At the PBEsol level, half-Heusler TiIrAs (F-43m) shows a unit cell volume of 202.8 Å³ and a number of formula units Z of 4.
At the vdW-DF2 level, Zr3C2 (P-3m1) shows a unit cell volume of 82.37 Å³ and a number of formula units Z of 1.
At the r2SCAN level, MgZn5Te6 (Pmm2) shows a unit cell volume of 352.9 Å³ and a number of formula units Z of 1.
According to r2SCAN+rVV10, AgGaO2 (Pna21) has a unit cell volume (16 atoms) of 214.4 Å³ and a volume per atom of 13.40 Å³.
At the LDA level, Al3NiPt (P3m1) shows a unit cell volume (5 atoms) of 72.27 Å³.
According to r2SCAN+rVV10, NbAsS5 (P-1) has a unit cell volume of 1287 Å³ and a number of formula units Z of 8.
At the AM05 level, Cd4As2I3 (Pa-3) shows a unit cell volume of 2228 Å³, a number of formula units Z of 8 and a volume per atom of 30.95 Å³.
At the LAK level, calcite-type NiCO3 shows a unit cell volume (hexagonal axes) of 276.3 Å³ and a number of atoms in the cell of 30.
At the r2SCAN level, Ti4Si2Te (Cmce) shows a unit cell volume of 934.1 Å³ and a number of formula units Z of 8.
At the PET-OMAD-S+D3(BJ) (machine-learned potential) level, Li2InGaSe2Te2 (P1) shows a unit cell volume (16 atoms) of 415.0 Å³.
According to r2SCAN+rVV10, AsS (Ccc2) has a unit cell volume (Z = 8) of 381.4 Å³ and a volume per atom of 23.84 Å³.
According to r2SCAN, BeZnSi2P4 (I-4) has a unit cell volume (16 atoms) of 284.6 Å³.
According to r2SCAN+rVV10, NaAlSiTeSe2S (P1) has a unit cell volume (7 atoms) of 194.0 Å³.
At the rev-vdW-DF2 level, Zr4S5Se2Te (P3m1) shows a unit cell volume of 291.7 Å³ and a number of formula units Z of 1.
At the PET-OMat-S (machine-learned potential) level, Fe3GaC (Pm-3m) shows a unit cell volume of 52.27 Å³ and a number of atoms in the cell of 5.
According to PBE, NiAs-type RhBi has a unit cell volume of 86.70 Å³, a number of formula units Z of 2 and a volume per atom of 21.67 Å³.